Calculated properties

skutterudite CoSb3 (at 300 K) was studied in r²SCAN, where its lattice thermal conductivity without isotope scattering equals 13 W/(m K), its volumetric heat capacity at constant volume equals 1.69 MJ/(m³ K), its heat-capacity-weighted anharmonic linewidth (% of frequency) equals 0.35 and its size of cubic forces relative to harmonic forces in per cent for classical thermal motion equals 14.